CuNi3 (Pm-3m, No. 221) by DFT-r2SCAN -> unit cell volume (Z = 1) 42.76 Å³
LiY12Co6 (Im-3, No. 204) by DFT-r2SCAN -> unit cell volume 936.3 Å³, number of atoms in the cell 38
KHf2S4 (Pmmn, No. 59) by DFT-r2SCAN -> unit cell volume 709.5 Å³, number of formula units Z 4, volume per atom 25.34 Å³
WCo2 (Fd-3m, No. 227) by DFT-r2SCAN (remark: doubtful) -> unit cell volume 295.0 Å³, number of formula units Z 8
CsRbGeF6 (F-43m) by SevenNet-0 (machine-learned potential) -> unit cell volume 727.8 Å³, number of formula units Z 4, volume per atom 20.22 Å³
ordered Cs0.5Rb0.5I (P4/mmm, No. 123) by AM05 -> unit cell volume (4 atoms) 187.1 Å³, volume per atom 46.78 Å³
AgLaCoAl2 (P4/mmm, No. 123) by DFT-r2SCAN -> unit cell volume 101.1 Å³, number of formula units Z 1
Sb2OSSe (C2/m, No. 12) by SevenNet-0+D3(BJ) (machine-learned potential) -> unit cell volume 442.3 Å³, number of formula units Z 4
Pt5In3 (R3m, No. 160) by DFT-r2SCAN -> unit cell volume (hexagonal axes) 2252 Å³, number of atoms in the cell 120
NpAsS (P4/nmm) by DFT-r2SCAN -> unit cell volume 129.0 Å³, number of formula units Z 2, volume per atom 21.50 Å³
Hf4CN3 (R-3m, No. 166) by DFT-r2SCAN -> unit cell volume (hexagonal axes, Z = 3) 283.9 Å³
HfNbSi2 (R-3m, No. 166) by DFT-r2SCAN -> unit cell volume (hexagonal axes, Z = 3) 215.3 Å³, volume per atom 17.94 Å³
Li6YBi2Sb (R3m, No. 160) by HSE06+D3 -> unit cell volume (hexagonal axes, 30 atoms) 559.2 Å³
Nb3MoCo8 (P-4m2, No. 115) by DFT-PBE -> unit cell volume 150.9 Å³, number of atoms in the cell 12
CsYCdN2 (P-4m2, No. 115) by DFT (LDA) -> unit cell volume (5 atoms) 116.4 Å³
InAlN2 (R-3m) by DFT (LDA) -> unit cell volume (hexagonal axes) 122.9 Å³, number of formula units Z 3
BaPrBi (I4/mmm, No. 139) by DFT-r2SCAN -> unit cell volume (12 atoms) 478.1 Å³
Pd8AlP2 (C2/m, No. 12) by DFT-r2SCAN -> unit cell volume (Z = 2) 323.8 Å³, volume per atom 14.72 Å³
CuZnHgBS4 (I-4) by BEEF-vdW -> unit cell volume (16 atoms) 298.3 Å³, volume per atom 18.64 Å³
MgZnHf2O6 (R3, No. 146) by DFT-PBE (remark: doubtful) -> unit cell volume (hexagonal axes, 30 atoms) 356.3 Å³
Cu2CdTiS2Se2 (Fmm2) by PET-OMat-S+D3(BJ) (machine-learned potential) -> unit cell volume (Z = 4) 678.1 Å³
Rb2BaOsO6 (R-3, No. 148) by DFT-HSE06 -> unit cell volume (hexagonal axes, Z = 3) 527.4 Å³
MgCoMn2B (P4/mmm) by PET-OMat-S (machine-learned potential) -> unit cell volume (5 atoms) 62.80 Å³, volume per atom 12.56 Å³
Ru4Ir3RhCo2 (C2, No. 5) by DFT-PBEsol -> unit cell volume 259.6 Å³, number of atoms in the cell 20, volume per atom 12.98 Å³
CoAl5 (P4/mmm, No. 123) by PET-OMat-S (machine-learned potential) -> unit cell volume (6 atoms) 89.00 Å³
Li3AcP2 (P-3m1, No. 164) by DFT-r2SCAN -> unit cell volume 114.6 Å³, number of formula units Z 1
MgSnCl6 (P312, No. 149) by MACE-MPA-0 (machine-learned potential) -> unit cell volume 194.5 Å³, number of formula units Z 1
Mn2GaCr3Se8 (R-3m, No. 166) by DFT-r2SCAN -> unit cell volume (hexagonal axes) 914.3 Å³, number of formula units Z 3
MgCdZnSe3 (P63mc) by DFT-HSE06 -> unit cell volume (Z = 2) 314.0 Å³
tetragonal CsAuI3 (I4/mmm) by DFT (LDA) -> unit cell volume 716.5 Å³, number of formula units Z 4
C51O (R3, No. 146) by DFT-HSE06 -> unit cell volume (hexagonal axes, 156 atoms) 876.7 Å³
Au2InGaSe4 (I-4, No. 82) by DFT-HSE06 -> unit cell volume 418.1 Å³, number of formula units Z 2, volume per atom 26.13 Å³